Calculated properties

DFT (r2SCAN) run on HfRe on an amorphous ZrO₂ substrate (remark: a learned potential made the glass; this method failed a lab check: effective work function on HfO₂) finished: EWF = 3.69 eV
DFT (r2SCAN) run on Y₇Ir₂S₂ (Imm2) finished: yttrium 4d density of states at the Fermi energy per eV per yttrium atom = 0.64, iridium 5d density of states at the Fermi energy per eV per iridium atom = 0.19, sulfur 3p density of states at the Fermi energy per eV per sulfur atom = 0.025
r2SCAN with spin–orbit coupling run on V₂PdN (Pmmn) finished: local orbital moment on Pd for spin quantisation along the c axis = -0.003 μ_B, local orbital moment on Pd for spin quantisation along the a axis = -0.001 μ_B
DFT (r2SCAN) run on Sc₆CoSb₂ (P6̄2m) finished: ε″ (interband, 3 eV) = 12, ε″ (interband, 5 eV) = 8.1
r2SCAN+U run on Mg₂VWO₆ (P1) finished: electron effective mass m_n* (density of states) = 1.7 m_0, N_C (300 K) = 5.4e+19 cm⁻³, energy separation to the next conduction band of the same spin = 0.48 eV, energy offset to the CBM of the other spin channel = 0.82 eV, valence-band hole effective mass = 2.8 m_0, hole DOS effective mass = 2.9 m_0
r2SCAN+rVV10 run on Fm3̄m BaSe(100) on a Fm3̄m Rb₂S(111) substrate finished: work per unit area to separate the interface into two free surfaces = 0.34 J m-2, minimum atom–atom distance between film and substrate = 3.27 Å, interface dipole potential step ΔV = 1.54 eV
optB88-vdW run on CoP (Pnma) finished: elastic stiffness coefficient c33 = 304 GPa, elastic stiffness coefficient c44 = 109 GPa, elastic stiffness coefficient c66 = 109 GPa
r2SCAN+D3(BJ) run on In₂GaAlSbAs₂P (Cm) finished: average volume per atom = 26.0 Å3/atom
r2SCAN+rVV10 run on GdCuZn₂ (Pnma) finished: magnetization M = 1.91 μ_B/atom
HSE06+BSE run on BaAgAlF6 (P312), at 1.5 GPa finished: binding energy E_b of the lowest-energy direct exciton = 2.401 eV, spectral reflectance at 589 nm = 4.501 %, RI at 589 nm = 1.539
r2SCAN+rVV10 run on Sc₂Te₃ (C2/c) finished: mean Bader effective charge Q_B of Sc = 1.69 e, mean Bader effective charge Q_B of Te = -1.12 e
DFT (r2SCAN) run on Mg2In3GaO8 (R-3m), -3.6% biaxial strain in the (11-20) plane finished: lowest optical phonon frequency at Γ (imaginary shown as negative) = 82.90 cm^-1, average high-frequency dielectric constant = 3.609, n_∞ (orientational average) = 1.900